## Al2 Ba2 Cd3 Si2 Zn1 (space group C2)
r²SCAN results
mean Ba–neighbor distance (16 nearest neighbors): 3.566 Å

## Bi2 O7 Si2 (space group C2/m), aluminum interstitial (Al_i)
r²SCAN, against HSE06's band edges results
ionisation energy of the defect's deepest level with respect to the closer band edge: 1.30 eV

## Ir3 Sc5 Y2 (space group Cmc2_1)
r²SCAN results
formation energy: -0.76 eV/atom

## InTaI6 (space group C2/m)
r²SCAN+rVV10 results
electron affinity of an isolated layer: 4.77 eV
monolayer thickness excluding van der Waals radii: 3.91 Å
interlayer spacing in the crystal: 6.02 Å
shortest interlayer contact distance d_min: 4.08 Å

## Mg1 Sc1 Zr2 (110) surface (space group Pmm2), 5.1 Å film
HSE06 results
electronic density of states near the Fermi level (within about 0.2 eV): 0.815 states/eV per atom

## a-O0.6667Hf0.3333, gallium replacing hafnium (Ga_Hf), mean over sites
HSE06 results
remark: this method missed its lab check; a learned potential made the glass
vertical charge transition level above the VBM, charge 0 to -1: 2.82 eV
vertical transition level (0 → -1), depth below the conduction band minimum: 2.80 eV
vertical charge transition level above the VBM, charge -2 to -1: 2.98 eV
vertical transition level (-2 → -1), depth below the conduction band minimum: 2.65 eV
vertical charge transition level above the VBM, charge -2 to -3: 5.46 eV
vertical transition level (-2 → -3), depth below the conduction band minimum: 0.17 eV

## SrCaMg4Zn2Sn2 (space group Amm2)
r²SCAN+D3(BJ) results
remark: doubtful: it includes the strain energy of another functional's geometry
formation energy: -0.36 eV/atom

## Al9 Sr5 (space group R-3m)
r²SCAN results
plasma energy ħω_p: 3.2 eV
Fermi-surface rms of the electron group velocity: 0.50 ×10⁶ m/s
Fermi-level density of states g(E_F) summed over spin: 0.38 per eV per atom
λ_ep: 0.34
electron-phonon coupling parameter for transport: 0.36
energy below which phonons contribute 50% of the transport coupling constant λ_tr: 22 meV